Simulation summary

- CaLu₂O₄ (001) (space group Pnma): r2SCAN valence band maximum below the vacuum level 5.6 eV
- CsAuS (space group Cmcm): r2SCAN+rVV10 elastic tensor component C44 15.2 GPa, elastic tensor component C55 3.5 GPa, elastic tensor component C66 3.0 GPa
- MgCrO4·5H2O (space group P-1): r2SCAN+rVV10 electron effective mass at 3° from the a axis 9.8 mₑ
- beta-GeS₂, V(Ge) center, crystallographic site 4e at (0.34, 0.5, 0.7), synthesis conditions most favoring the defect: r2SCAN+rVV10 with HSE06 band edges (remark: further charges may be stable) formation energy (charge -4, Fermi level at VBM) 13.85 eV
- La4IrAg (space group F-43m): r2SCAN B0 51 GPa
- Zr₂Ni₂In (space group Cmmm): r2SCAN interband imaginary permittivity ε″ at 0.5 eV 55, interband imaginary permittivity ε″ at 0.75 eV 40, interband imaginary permittivity ε″ at 1 eV 32, interband imaginary permittivity ε″ at 1.25 eV 23, interband imaginary permittivity ε″ at 1.5 eV 17, interband imaginary permittivity ε″ at 2 eV 19
- MgZnSe2 (space group P-4m2), (112) surface, ending in MgZnSe2 over MgZnSe2, from the bulk band edges: r2SCAN+rVV10 valence band maximum below the vacuum level 6.3 eV
- RbK₃Cu₂As₂ (space group Pm): r2SCAN+rVV10 electron DOS mass mde 0.47 mₑ, Nc at 300 K 8e+18 cm^-3, E_CB2 − E_CB1 0.25 eV, effective mass of a hole (m*h) 3.7 mₑ, mh* (DOS) 3.8 mₑ, VB effective density of states at 300 K 1.9e+20 cm^-3